| compound | symmetry | method | remark | result |
|---|---|---|---|---|
| C1 Fe2 Ta4 | Fd-3m | PBE | - | net moment 0.00 μB/formula unit |
| Al1 Ga2 Ni9 | P4/mmm | r2SCAN | - | total magnetic moment per formula unit 2.81 μB |
| Co1 La1 Si1 | P4/nmm | LDA | - | total magnetic moment 0.32 μB per formula unit |
| Eu1 Zn2 | Imma | r2SCAN | other calculations of this phase find no net moment | magnetic moment 7.27 μB per formula unit |
| AgGaCl4 | P-42c | r²SCAN+D4 | - | net magnetic moment 0.00 μB per formula unit |
| Hf1 Nb2 O7 | Pnma | r²SCAN+rVV10 | - | total spin moment 0.00 μB per formula unit |
| cubic nickel oxide | - | TASK | not the ground state | total magnetic moment 2.0 μB per formula unit |
| Co2 Mg4 Ni1 Zn1 | R-3m | optB88-vdW+SOC | another spin order may be lower | magnetic moment 1.11 μB per formula unit |